Measurements on ZnSe (cubic, F-43m) find a bulk modulus of 59.5 GPa (single crystal, 298 K, from single-crystal elastic constants at constant E). wurtzite ZnSe (space group No. 186) was studied in DFT (r2SCAN), where its bulk modulus B equals 65 GPa.
C18H10F4 (space group No. 2) was studied in r²SCAN+rVV10, where its hole mass along the a-axis equals 1.1 m₀ and its hole effective mass at 7° from the normal to the ab plane equals 15 m₀.